Task: estimate the r2SCAN result for ordered Mg$_{0.5}$Cd$_{0.5}$GeP$_2$ [I$\bar{4}$, #82].
Answer: Fröhlich α$_h$ 0.23, Fröhlich polaron binding energy for holes 9.9 meV, electronic dielectric constant used for the polaron calculation 9.50, static dielectric constant ε$_0$ in the Fröhlich polaron model 11.8 and average LO phonon energy 44 meV